Calculated properties

Ca₂SnO₄ (dicalcium stannate) (Cmce, #64), mobile electrons by HSE06 + spin-orbit coupling => Seebeck coefficient at 600 K and a carrier concentration of 1e+18 cm⁻³ -471 μV/K, Seebeck coefficient at 600 K and a carrier concentration of 1e+19 cm⁻³ -276 μV/K, Seebeck coefficient at 600 K and a carrier concentration of 1e+20 cm⁻³ -109 μV/K
Ho₂O₂(SO₄) (holmium oxysulfate) (C2/c, #15), hole transport by HSE06 => Seebeck coefficient at 600 K and a carrier concentration of 1e+18 cm⁻³ 828 μV/K, Seebeck coefficient at 600 K and a carrier concentration of 1e+19 cm⁻³ 629 μV/K, Seebeck coefficient at 600 K and a carrier concentration of 1e+20 cm⁻³ 431 μV/K, Seebeck coefficient at 600 K and a carrier concentration of 1e+21 cm⁻³ 231 μV/K
rhombohedral lanthanum oxide fluoride, hole transport by HSE06 + spin-orbit coupling => Seebeck coefficient at 600 K and a carrier concentration of 1e+18 cm⁻³ 754 μV/K, Seebeck coefficient at 600 K and a carrier concentration of 1e+19 cm⁻³ 556 μV/K, Seebeck coefficient at 600 K and a carrier concentration of 1e+20 cm⁻³ 357 μV/K, Seebeck coefficient at 600 K and a carrier concentration of 1e+21 cm⁻³ 160 μV/K
Sc₂SiO₄(CO₃) (P-1, #2), hole transport by r2SCAN + spin-orbit coupling (remark: The holes are so heavy that they may hop rather than move in bands, which the calculation assumes) => Seebeck coefficient at 600 K and a carrier concentration of 1e+18 cm⁻³ 784 μV/K, Seebeck coefficient at 600 K and a carrier concentration of 1e+19 cm⁻³ 585 μV/K, Seebeck coefficient at 600 K and a carrier concentration of 1e+20 cm⁻³ 387 μV/K, Seebeck coefficient at 600 K and a carrier concentration of 1e+21 cm⁻³ 186 μV/K